Calculated properties

Calculations on CoTiI₆ [C2/m] with r2SCAN+U+rVV10 shifted to the HSE06 gap yield a refractive index in the long-wavelength limit of 2.59, a high-frequency relative permittivity of 6.70, a real refractive index (589 nm) of 3.62, a Δn (long-wavelength limit) of 0.210, a birefringence Δn at 589 nm of 1.111 and a direct absorption onset at α = 1 μm⁻¹ of 1.82 eV.
Calculations on a Li₂NiZnSb₂(101) slab [I4̄2d] with r2SCAN (remark: on the first side of (101), with the saddle 0.46 eV below the gas) yield a kinetic barrier to dissociative adsorption of H₂ gas with the r2SCAN meta-GGA of 0 eV.